DFT results

r²SCAN run on Ta2Nd2O7Cl2 (C2/m, #12) finished: unit cell volume = 383.0 Å³, number of formula units Z = 2
r2SCAN+D3(BJ)-ATM run on SrCa3Rh4Sn4 (I4mm) finished: volume of the unit cell (24 atoms) = 564.7 Å³
GGA-PBEsol run on NbRbSe3 (Cmc21, #36) finished: unit cell volume (Z = 4) = 547.3 Å³
HSE run on AgCuCa10 (I4/mmm, #139) finished: unit cell volume = 894.7 Å³, number of formula units Z = 2, volume per atom = 37.28 Å³
PBEsol+D3(BJ) run on SnLi2Rb2O4 (C2/m, #12) finished: unit cell volume (Z = 2) = 236.4 Å³
HSE run on HgCu2GeSeS3 (Cm, #8) finished: conventional cell volume = 335.4 Å³, number of atoms in the cell = 16
r²SCAN run on Mo4SiB2 (Cmmm, #65) finished: conventional cell volume = 168.8 Å³, number of atoms in the cell = 14
PBE+D3(BJ) run on Sb2GaPAs2 (Imm2, #44) finished: unit cell volume = 322.8 Å³, number of formula units Z = 2
r²SCAN run on Ni4Ca3Si11 (Amm2, #38) finished: unit cell volume (Z = 2) = 570.2 Å³, volume per atom = 15.84 Å³
r2SCAN+D3(BJ) run on SnY (P21/m, #11) finished: volume of the unit cell (4 atoms) = 108.4 Å³
SevenNet-0 (machine-learned potential) run on PtNi (R-3m, #166) finished: volume of the conventional unit cell (hexagonal axes, Z = 3) = 81.01 Å³
r2SCAN+U+rVV10 run on AlNi2BiO6 (P-3c1, #165) finished: volume of the conventional unit cell = 642.0 Å³, number of formula units Z = 6
r²SCAN run on Hf2MgC (R-3m, #166) finished: volume of the unit cell (hexagonal axes, 12 atoms) = 216.2 Å³
r²SCAN run on VCr4CuOS7 (R3m, #160) finished: cell volume (hexagonal axes) = 729.1 Å³, number of formula units Z = 3, volume per atom = 17.36 Å³
MACE-MPA-0 (machine-learned potential) run on Al3CuSc2 (P-6m2, #187) finished: unit cell volume = 106.6 Å³, number of atoms in the cell = 6, volume per atom = 17.77 Å³
LDA run on RhHf (Pm-3m, #221) finished: unit cell volume (2 atoms) = 32.99 Å³, volume per atom = 16.50 Å³
GGA-PBEsol run on Mo2C (P-3m1, #164) finished: conventional cell volume = 36.78 Å³, number of atoms in the cell = 3, volume per atom = 12.26 Å³
HSE run on Sn3LaP3 (C2/m, #12) finished: volume of the conventional unit cell (Z = 4) = 754.6 Å³
HSE run on GaZr4C2P (P-6m2, #187) finished: cell volume = 130.2 Å³, number of atoms in the cell = 8, volume per atom = 16.27 Å³
LDA run on Al2GaPAs2 (P3m1, #156) finished: volume of the unit cell = 128.9 Å³, number of formula units Z = 1
r²SCAN run on Sc2YS3 (Immm, #71) finished: unit cell volume (Z = 2) = 226.3 Å³
GGA-PBEsol run on TiHf3O8 (P-43m, #215) finished: unit cell volume = 126.1 Å³, number of formula units Z = 1, volume per atom = 10.51 Å³
r²SCAN run on In2Mg (Cmmm, #65) finished: cell volume (Z = 4) = 285.4 Å³
rev-vdW-DF2 run on Mo3NbS2Se6 (P-6m2, #187) finished: unit-cell volume = 242.0 Å³, number of formula units Z = 1